Calculated properties

La5Sc3 (Cmmm) was studied in r2SCAN, where its average partial charge on lanthanum by Bader partitioning equals 0.00 e and its average partial charge on scandium by Bader partitioning equals 0.00 e. ZrMoC2 (R-3m) was studied in r2SCAN, where its average partial charge on zirconium by Bader partitioning equals 1.98 e, its average partial charge on molybdenum by Bader partitioning equals 1.49 e and its average partial charge on carbon by Bader partitioning equals -1.73 e. La11Pd4Ge6 (C2/m) was studied in r2SCAN, where its average partial charge on lanthanum by Bader partitioning equals 1.29 e, its average partial charge on palladium by Bader partitioning equals -1.09 e and its average partial charge on germanium by Bader partitioning equals -1.64 e. Within r2SCAN, Ti2AgZn3 (P4/mmm) is found to have an average partial charge on titanium by Bader partitioning of 1.00 e, an average partial charge on silver by Bader partitioning of -0.25 e and an average partial charge on zinc by Bader partitioning of -0.59 e. Rb2Sr2UO6 (C2/m) was studied in r2SCAN, where its average partial charge on rubidium by Bader partitioning equals 0.84 e, its average partial charge on strontium by Bader partitioning equals 1.58 e, its average partial charge on uranium by Bader partitioning equals 2.90 e and its average partial charge on oxygen by Bader partitioning equals -1.29 e. Within r2SCAN, CaLaCo2Ge4 (Amm2) is found to have an average partial charge on calcium by Bader partitioning of 1.40 e, an average partial charge on lanthanum by Bader partitioning of 1.50 e, an average partial charge on cobalt by Bader partitioning of -0.41 e and an average partial charge on germanium by Bader partitioning of -0.52 e. Within r2SCAN, Ca2Ni2Rh (Immm) is found to have an average partial charge on calcium by Bader partitioning of 1.30 e, an average partial charge on nickel by Bader partitioning of -0.70 e and an average partial charge on rhodium by Bader partitioning of -1.22 e. Within r²SCAN+U, MgNiMnF6 (P-31c) is found to have an average partial charge on magnesium by Bader partitioning of 1.79 e, an average partial charge on nickel by Bader partitioning of 1.48 e, an average partial charge on manganese by Bader partitioning of 1.69 e and an average partial charge on fluorine by Bader partitioning of -0.83 e. RhIr5Ga6 (Cmmm) was studied in r2SCAN, where its average partial charge on rhodium by Bader partitioning equals -0.55 e, its average partial charge on iridium by Bader partitioning equals -0.90 e and its average partial charge on gallium by Bader partitioning equals 0.84 e. TiPdPtGa (I-4m2) was studied in r2SCAN, where its average partial charge on titanium by Bader partitioning equals 1.51 e, its average partial charge on palladium by Bader partitioning equals -0.60 e, its average partial charge on platinum by Bader partitioning equals -1.24 e and its average partial charge on gallium by Bader partitioning equals 0.33 e. Sr2Mg2Bi3 (C2/m) was studied in r²SCAN+rVV10, where its average partial charge on strontium by Bader partitioning equals 1.40 e, its average partial charge on magnesium by Bader partitioning equals 1.50 e and its average partial charge on bismuth by Bader partitioning equals -1.93 e. Within r²SCAN+rVV10, Sr3Ir (Cmcm) is found to have an average partial charge on strontium by Bader partitioning of 0.91 e and an average partial charge on iridium by Bader partitioning of -2.72 e. Within r2SCAN, Nb6Co16Ge7 (Fm-3m) is found to have an average partial charge on niobium by Bader partitioning of 1.09 e, an average partial charge on cobalt by Bader partitioning of -0.30 e and an average partial charge on germanium by Bader partitioning of -0.25 e. TiO2 (Pbcn) was studied in r2SCAN, where its average partial charge on titanium by Bader partitioning equals 2.38 e and its average partial charge on oxygen by Bader partitioning equals -1.19 e. NiRhCuSb (F-43m) was studied in r2SCAN, where its average partial charge on nickel by Bader partitioning equals -0.03 e, its average partial charge on rhodium by Bader partitioning equals -0.57 e, its average partial charge on copper by Bader partitioning equals 0.19 e and its average partial charge on antimony by Bader partitioning equals 0.42 e. CsBiGeTe3 (P21/m) was studied in r²SCAN+rVV10, where its average partial charge on cesium by Bader partitioning equals 0.77 e, its average partial charge on bismuth by Bader partitioning equals 0.87 e, its average partial charge on germanium by Bader partitioning equals 0.33 e and its average partial charge on tellurium by Bader partitioning equals -0.66 e. Within r2SCAN, Cu4AgZn8 (I4/mmm) is found to have an average partial charge on copper by Bader partitioning of -0.24 e, an average partial charge on silver by Bader partitioning of 0.01 e and an average partial charge on zinc by Bader partitioning of 0.12 e. Sc2Zn3In3 (Pmmm) was studied in r2SCAN, where its average partial charge on scandium by Bader partitioning equals 1.41 e, its average partial charge on zinc by Bader partitioning equals -0.43 e and its average partial charge on indium by Bader partitioning equals -0.51 e. Within r²SCAN+rVV10, TcOCl2 (C2/m) is found to have an average partial charge on technetium by Bader partitioning of 1.82 e, an average partial charge on oxygen by Bader partitioning of -0.91 e and an average partial charge on chlorine by Bader partitioning of -0.45 e. Rb2Li3I5 (C2/m) was studied in r²SCAN+rVV10, where its average partial charge on rubidium by Bader partitioning equals 0.83 e, its average partial charge on lithium by Bader partitioning equals 0.90 e and its average partial charge on iodine by Bader partitioning equals -0.87 e. Within r2SCAN, LiGdW2O8 (P-1) is found to have an average partial charge on lithium by Bader partitioning of 0.91 e, an average partial charge on gadolinium by Bader partitioning of 2.30 e, an average partial charge on tungsten by Bader partitioning of 3.08 e and an average partial charge on oxygen by Bader partitioning of -1.17 e. C10H8N2O (P-1) was studied in r²SCAN+rVV10, where its average partial charge on carbon by Bader partitioning equals 0.31 e, its average partial charge on hydrogen by Bader partitioning equals 0.09 e, its average partial charge on oxygen by Bader partitioning equals -1.18 e and its average partial charge on nitrogen by Bader partitioning equals -1.29 e. Cu8Sb (I4/mmm) was studied in r2SCAN, where its average partial charge on copper by Bader partitioning equals 0.00 e and its average partial charge on antimony by Bader partitioning equals 0.01 e. Y6Sb2Te3Se (C2/m) was studied in r²SCAN+rVV10, where its average partial charge on yttrium by Bader partitioning equals 1.67 e, its average partial charge on antimony by Bader partitioning equals -1.89 e, its average partial charge on tellurium by Bader partitioning equals -1.49 e and its average partial charge on selenium by Bader partitioning equals -1.78 e.